Calculations on Ca4AgZn (space group P4/mmm) with SG4 yield a cell volume of 178.1 Å³ and a number of atoms in the cell of 6.